First-principles data

Gd4Ru6O19 (I23) was studied in DFT-r2SCAN, where its energy above the ground-state hull equals 80 meV atom⁻¹, its cohesive energy equals 5.73 eV atom⁻¹, its density of states at the Fermi level equals 0.19 per eV per atom, its unrenormalised electronic heat capacity coefficient equals 13.3 mJ/(mol K²) and its volumetric mass density equals 7.55 g/cm³.

Within DFT-r2SCAN, ScZr2Bi (Cmcm) is found to have an energy above the ground-state hull of 0.0 meV atom⁻¹, a cohesive energy of 4.88 eV atom⁻¹, a density of states at the Fermi level of 0.92 per eV per atom, an unrenormalised electronic heat capacity coefficient of 8.64 mJ/(mol K²), a volumetric mass density of 7.43 g/cm³ and a SOC-corrected formation energy of -0.431 eV atom⁻¹.

SrCeNi2P2 (P-3m1) was studied in DFT-r2SCAN, where its energy above the ground-state hull equals 9 meV atom⁻¹, its cohesive energy equals 4.77 eV atom⁻¹, its density of states at the Fermi level equals 0.97 per eV per atom, its unrenormalised electronic heat capacity coefficient equals 13.68 mJ/(mol K²) and its volumetric mass density equals 6.00 g/cm³.

Cr(SO4)2Br (C2/m) was studied in r2SCAN+U+rVV10, where its energy above the ground-state hull equals 124 meV atom⁻¹, its density of states at the Fermi level equals 0.26 per eV per atom, its unrenormalised electronic heat capacity coefficient equals 7.4 mJ/(mol K²) and its volumetric mass density equals 3.25 g/cm³.

LiCeSbO (P4/nmm) was studied in DFT-r2SCAN, where its energy above the ground-state hull equals 34 meV atom⁻¹, its cohesive energy equals 4.78 eV atom⁻¹, its density of states at the Fermi level equals 0.58 per eV per atom, its unrenormalised electronic heat capacity coefficient equals 5.48 mJ/(mol K²), its volumetric mass density equals 5.78 g/cm³ and its SOC-corrected formation energy equals -2.050 eV atom⁻¹.

Within DFT-r2SCAN, SrLaIr2Ga2 (P-3m1) is found to have an energy above the ground-state hull of 20 meV atom⁻¹, a cohesive energy of 4.99 eV atom⁻¹, a density of states at the Fermi level of 0.61 per eV per atom, an unrenormalised electronic heat capacity coefficient of 8.64 mJ/(mol K²), a volumetric mass density of 9.03 g/cm³ and a SOC-corrected formation energy of -0.692 eV atom⁻¹.

Within DFT-r2SCAN, Pr2B5 (C2/c) is found to have an energy above the ground-state hull of 0.0 meV atom⁻¹, a density of states at the Fermi level of 0.26 per eV per atom, an unrenormalised electronic heat capacity coefficient of 4.34 mJ/(mol K²), a volumetric mass density of 5.70 g/cm³ and a total magnetic moment μ_tot excluding 4f electrons of 0.27 μB per formula unit.

YScAgAu (P4mm) was studied in DFT-r2SCAN, where its energy above the ground-state hull equals 35 meV atom⁻¹, its cohesive energy equals 4.20 eV atom⁻¹, its density of states at the Fermi level equals 0.62 per eV per atom, its unrenormalised electronic heat capacity coefficient equals 5.88 mJ/(mol K²), its volumetric mass density equals 8.48 g/cm³ and its SOC-corrected formation energy equals -0.611 eV atom⁻¹.

Sc2Pd5Au5 (C2/m) was studied in DFT-r2SCAN, where its energy above the ground-state hull equals 12 meV atom⁻¹, its cohesive energy equals 4.41 eV atom⁻¹, its density of states at the Fermi level equals 0.30 per eV per atom, its unrenormalised electronic heat capacity coefficient equals 8.4 mJ/(mol K²), its volumetric mass density equals 13.45 g/cm³ and its SOC-corrected formation energy equals -0.615 eV atom⁻¹.

Ba3Au2Ge4 (C2/m) was studied in DFT-r2SCAN, where its energy above the ground-state hull equals 19 meV atom⁻¹, its cohesive energy equals 3.89 eV atom⁻¹, its density of states at the Fermi level equals 0.55 per eV per atom, its unrenormalised electronic heat capacity coefficient equals 11.61 mJ/(mol K²), its volumetric mass density equals 7.16 g/cm³ and its SOC-corrected formation energy equals -0.732 eV atom⁻¹.

TlCuUS4 (P2_1/m) was studied in DFT-r2SCAN, where its energy above the ground-state hull equals 54 meV atom⁻¹, its cohesive energy equals 4.29 eV atom⁻¹, its density of states at the Fermi level equals 0.17 per eV per atom, its unrenormalised electronic heat capacity coefficient equals 2.80 mJ/(mol K²), its volumetric mass density equals 6.69 g/cm³ and its SOC-corrected formation energy equals -0.949 eV atom⁻¹.

Ag3IrBr7 (Cm) was studied in r2SCAN+rVV10, where its energy above the ground-state hull equals 56 meV atom⁻¹, its cohesive energy equals 2.84 eV atom⁻¹, its density of states at the Fermi level equals 0.31 per eV per atom, its unrenormalised electronic heat capacity coefficient equals 8.1 mJ/(mol K²), its volumetric mass density equals 5.80 g/cm³ and its SOC-corrected formation energy equals -0.336 eV atom⁻¹.

SrMnFeP2 (I-4m2) was studied in DFT-r2SCAN, where its energy above the ground-state hull equals 53 meV atom⁻¹, its cohesive energy equals 4.13 eV atom⁻¹, its density of states at the Fermi level equals 0.29 per eV per atom, its unrenormalised electronic heat capacity coefficient equals 3.45 mJ/(mol K²) and its volumetric mass density equals 4.66 g/cm³.

La2ScPt3Ge4 (P-4m2) was studied in DFT-r2SCAN, where its energy above the ground-state hull equals 64 meV atom⁻¹, its cohesive energy equals 5.50 eV atom⁻¹, its density of states at the Fermi level equals 0.39 per eV per atom, its unrenormalised electronic heat capacity coefficient equals 9.1 mJ/(mol K²), its volumetric mass density equals 9.81 g/cm³ and its SOC-corrected formation energy equals -1.049 eV atom⁻¹.

Hf4Pd15Au (P4/mmm) was studied in DFT-r2SCAN, where its energy above the ground-state hull equals 0.0 meV atom⁻¹, its cohesive energy equals 5.26 eV atom⁻¹, its density of states at the Fermi level equals 0.20 per eV per atom, its unrenormalised electronic heat capacity coefficient equals 9.4 mJ/(mol K²), its volumetric mass density equals 13.21 g/cm³ and its SOC-corrected formation energy equals -0.745 eV atom⁻¹.

MoNi6Sb (Pmm2) was studied in DFT-r2SCAN, where its energy above the ground-state hull equals 58 meV atom⁻¹, its cohesive energy equals 4.54 eV atom⁻¹, its density of states at the Fermi level equals 0.74 per eV per atom, its unrenormalised electronic heat capacity coefficient equals 13.84 mJ/(mol K²), its volumetric mass density equals 9.85 g/cm³ and its SOC-corrected formation energy equals -0.031 eV atom⁻¹.

Within DFT-r2SCAN, CaBe13 (Fm-3c) is found to have an energy above the ground-state hull of 0.0 meV atom⁻¹, a cohesive energy of 3.78 eV atom⁻¹, a density of states at the Fermi level of 0.10 per eV per atom, an unrenormalised electronic heat capacity coefficient of 3.5 mJ/(mol K²) and a volumetric mass density of 1.94 g/cm³. As measured, CaBe13 (Fm-3c) has a density of 1.904 g/cm³ (X-ray density).

Within DFT-r2SCAN, Ti2Cu2AuZn2 (R-3m) is found to have an energy above the ground-state hull of 84 meV atom⁻¹, a cohesive energy of 3.56 eV atom⁻¹, a density of states at the Fermi level of 0.33 per eV per atom, an unrenormalised electronic heat capacity coefficient of 5.39 mJ/(mol K²), a volumetric mass density of 9.16 g/cm³ and a SOC-corrected formation energy of -0.207 eV atom⁻¹.

Within r2SCAN+rVV10, Ca10Bi4O3 (I4/mmm) is found to have an energy above the ground-state hull of 82 meV atom⁻¹, a cohesive energy of 4.16 eV atom⁻¹, a density of states at the Fermi level of 0.38 per eV per atom, an unrenormalised electronic heat capacity coefficient of 15.3 mJ/(mol K²), a volumetric mass density of 5.21 g/cm³ and a SOC-corrected formation energy of -1.730 eV atom⁻¹.

TiV4W3 (P4/mmm) was studied in DFT-r2SCAN, where its energy above the ground-state hull equals 29 meV atom⁻¹, its cohesive energy equals 5.95 eV atom⁻¹, its density of states at the Fermi level equals 1.00 per eV per atom, its unrenormalised electronic heat capacity coefficient equals 18.80 mJ/(mol K²), its volumetric mass density equals 11.41 g/cm³ and its SOC-corrected formation energy equals -0.029 eV atom⁻¹.

Within DFT-r2SCAN, Sc2Ru5Si3 (Cmc2_1) is found to have an energy above the ground-state hull of 84 meV atom⁻¹, a cohesive energy of 6.06 eV atom⁻¹, a density of states at the Fermi level of 0.63 per eV per atom, an unrenormalised electronic heat capacity coefficient of 14.7 mJ/(mol K²) and a volumetric mass density of 7.72 g/cm³.

SrZn3As3 (P6_3/m) was studied in r2SCAN+rVV10, where its energy above the ground-state hull equals 140 meV atom⁻¹, its cohesive energy equals 2.81 eV atom⁻¹, its density of states at the Fermi level equals 0.37 per eV per atom, its unrenormalised electronic heat capacity coefficient equals 6.09 mJ/(mol K²) and its volumetric mass density equals 4.93 g/cm³.

Ag2RuBr6 (R-3) was studied in r2SCAN+rVV10, where its energy above the ground-state hull equals 0.0 meV atom⁻¹, its cohesive energy equals 2.83 eV atom⁻¹, its density of states at the Fermi level equals 0.43 per eV per atom, its unrenormalised electronic heat capacity coefficient equals 9.18 mJ/(mol K²) and its volumetric mass density equals 5.66 g/cm³.

Within r2SCAN+rVV10, Cs2TlCl4 (I4/mmm) is found to have an energy above the ground-state hull of 50 meV atom⁻¹, a cohesive energy of 3.10 eV atom⁻¹, a density of states at the Fermi level of 0.12 per eV per atom, an unrenormalised electronic heat capacity coefficient of 2.03 mJ/(mol K²), a volumetric mass density of 4.04 g/cm³ and a SOC-corrected formation energy of -1.774 eV atom⁻¹.